Simulation summary

Q: What does r2SCAN give for ScNaS₂ [R-3m, rhombohedral]?
A: The mean polar LO phonon energy is 45 meV.

Task: estimate the r2SCAN result for SnAg₃P₇ [P2₁/m, monoclinic].
Answer: mean polar LO phonon energy 19 meV